Computed values

## Pr4NS3Cl3 (P63mc), at 300 K
DFT-r2SCAN results
κ_ph: 0.64 W/m-K
lattice thermal conductivity without isotope scattering: 0.64 W/m-K
lattice thermal conductivity at a crystallite size of 100 nm: 0.56 W/m-K
phonon thermal diffusivity: 0.40 mm²/s
constant-volume volumetric heat capacity ρc_v: 1.58 MJ/(m³ K)
heat-capacity-weighted anharmonic phonon linewidth as a percentage of frequency: 6.3

## triclinic C6H11O5N (P1)
r2SCAN+rVV10 results
valence-band separation E_v1 − E_v2: 0.27 eV

## cubic PtCuAl2 (Fm-3m)
DFT-r2SCAN results
Fermi-level DOS including spin-orbit effects: 0.21 per eV per atom
E_coh with spin-orbit coupling: 4.74 eV atom⁻¹

## Ta2Co (I4/mcm), -2% biaxial strain in the (001) plane
EAM (force field) results
lowest q = 0 optical phonon frequency ν_opt (minus sign if imaginary): 61.03 cm-1